[GW (G0W0@r2SCAN)] ordered Mg0.5Zn0.5SiP2 (I-4, no. 82), start: r²SCAN: calculated band gap E_g = 2.20 eV
[r2SCAN+rVV10] CuMnTe4 (P21/c): net magnetic moment μ = 0.69 μB per atom
[r2SCAN with HSE06 band edges] Ba3Ir on an amorphous ZrO2 substrate (remark: a learned potential made the glass; doubtful): p-type Schottky barrier = 4.346 eV
[PBEsol] L12 TaIr3 (Pm-3m, no. 221), (311)-oriented surface, 5.9 Å film: E_vac − E_F = 4.75 eV
[r2SCAN+rVV10] In2Te2S (I4_1md, no. 109): average volume per atom = 39.8 Å^3/atom
[r²SCAN] Y10Si6B (P-31m, no. 162): magnetic moment on the boron atom = -0.06 μ_B
[r2SCAN with HSE06 band edges] Ag2MgSnS4 (I-4, no. 82), F(S) center, in the growth that favours it most: charge-state +1 formation energy (E_F at the VB maximum) = 0.67 eV, charge-state -1 formation energy (E_F at the VB maximum) = 3.40 eV
[r2SCAN+rVV10] Pt2GaTe3 (P-3m1): calculated monolayer band gap = 0.65 eV, calculated smallest direct gap of the isolated layer = 1.17 eV, calculated monolayer band gap with spin-orbit coupling = 0.61 eV